First-principles data

When a neutral vanadium vacancy (Vac(V)) in D022 VNi₃ (under vanadium-rich conditions) is calculated with r2SCAN meta-GGA, the formation enthalpy is 3.02 eV.